Computed values

When CsHfZrTi4GaSi9Te2 (Pmmm) is calculated with r2SCAN+rVV10, the unit-cell volume is 682.1 Å³ and the number of formula units Z is 2.

When Ti3TaSi4 (Pmmm) is calculated with MACE-MPA-0 (machine-learned potential), the unit-cell volume is 118.7 Å³, the number of atoms in the cell is 8 and the volume per atom is 14.84 Å³.

We ran PBEsol on monoclinic K₂SSeTeZn₂ (Cm) and found that its unit-cell volume (Z = 2) is 381.2 Å³.

When SrHg5 (P6/mmm) is calculated with r2SCAN, the unit-cell volume is 165.4 Å³ and the number of atoms in the cell is 6.

When tetragonal intermetallic CaTaIr (P4/nmm) is calculated with PBEsol, the unit-cell volume (Z = 2) is 137.9 Å³.

We ran vdW-DF3-opt1 on hexagonal intermetallic SrCu$_2$Ga$_3$ (P6/mmm) and found that its unit-cell volume (6 atoms) is 103.5 Å³ and its volume per atom is 17.25 Å³.

We ran PBEsol on triclinic AgAuCd$_2$Ga$_2$Te$_6$ (P1) (remark: doubtful: it relaxed to a cell whose proportions differ from the given one's by over 8%) and found that its unit-cell volume (12 atoms) is 374.5 Å³.

We ran HSE06 on trigonal intermetallic Pd$_3$CuAg$_2$ (P$\bar{3}$m1) and found that its unit-cell volume is 92.95 Å³ and its number of atoms in the cell is 6.

We ran HSE12 on tetragonal BaCaO₂ (P4/mmm) and found that its unit-cell volume (4 atoms) is 71.44 Å³.

When HfCu4Au (F-43m) is calculated with r2SCAN, the unit-cell volume is 326.9 Å³ and the number of atoms in the cell is 24.

When beta-Ge$_3$N$_4$ is calculated with r2SCAN, the unit-cell volume (Z = 2) is 172.6 Å³.

We ran MACE-MPA-0 (machine-learned potential) on tetragonal CeCu₂Ge₂ (#139) and found that its unit-cell volume (Z = 2) is 176.7 Å³.

We ran HSEsol on triclinic Ag$_2$ZnSnS$_3$Se (P1) and found that its unit-cell volume is 184.9 Å³ and its number of formula units Z is 1.

We ran r2SCAN on orthorhombic nickel phosphide Ni$_3$P (Pnma) and found that its unit-cell volume is 173.4 Å³ and its number of formula units Z is 4.

We ran r2SCAN on monoclinic thallium copper selenide Tl$_5$Cu$_{14}$Se$_{10}$ (C2/m) and found that its unit-cell volume is 1162 Å³ and its number of formula units Z is 2.

We ran PBE on Sm2Mn2Ni15 (R-3m) and found that its unit-cell volume (hexagonal axes) is 736.4 Å³, its number of atoms in the cell is 57 and its volume per atom is 12.92 Å³.

When ScI3 (P-31m) is calculated with PET-OMat-S+D3(BJ) (machine-learned potential), the unit-cell volume is 297.9 Å³ and the number of atoms in the cell is 8.

We ran PBEsol on SnSiO4 (Pc) and found that its unit-cell volume is 207.4 Å³ and its number of formula units Z is 2.

We ran r2SCAN on cubic intermetallic Na$_2$CdPb (F$\bar{4}$3m) and found that its unit-cell volume is 399.7 Å³ and its number of formula units Z is 4.

We ran HSE06 on monoclinic BiCd$_4$O(BO$_3$)$_3$ (Cm) and found that its unit-cell volume (Z = 2) is 442.4 Å³.

When tetragonal sodium ruthenium silicide Na$_4$RuSi (P4/nmm) is calculated with r2SCAN, the unit-cell volume is 346.8 Å³ and the number of formula units Z is 2.

We ran PET-OMAD-S (machine-learned potential) on cotunnite-type CaF$_2$ and found that its unit-cell volume (Z = 4) is 146.3 Å³.

We ran MACE-MPA-0 (machine-learned potential) on trigonal SnPb$_5$C$_4$Ge$_2$ (P3m1) and found that its unit-cell volume (Z = 1) is 264.4 Å³.

When tetragonal lead lanthanum niobium oxide Pb$_2$LaNbO$_6$ (P4/mmm) is calculated with PBEsol, the unit-cell volume is 159.0 Å³ and the number of formula units Z is 1.

We ran PBEsol on monoclinic cesium potassium sulfide CsK$_3$S$_6$ (Cm) and found that its unit-cell volume is 553.4 Å³ and its number of formula units Z is 2.

When tetragonal intermetallic Li$_3$Zn (I4/mmm) is calculated with LDA, the unit-cell volume is 118.1 Å³, the number of atoms in the cell is 8 and the volume per atom is 14.77 Å³.

We ran r2SCAN on LaZn (Pm-3m) and found that its unit-cell volume is 52.94 Å³ and its number of atoms in the cell is 2.

When cubic intermetallic Ti$_4$Co$_3$Ni$_5$Sn$_4$ (P$\bar{4}$3m) is calculated with PBE, the unit-cell volume is 227.3 Å³ and the number of formula units Z is 1.

We ran r2SCAN on tetragonal intermetallic NaPdIn$_2$ (P4/mmm) and found that its unit-cell volume (4 atoms) is 87.84 Å³.

We ran vdW-DF-cx on α-SnO and found that its unit-cell volume (Z = 2) is 68.84 Å³.

We ran vdW-DF-cx on FeB-type ZrSi and found that its unit-cell volume (8 atoms) is 140.1 Å³.

We ran SOGGA11 on AlB2-type BaGa$_2$ (P6/mmm) and found that its unit-cell volume (Z = 1) is 93.27 Å³.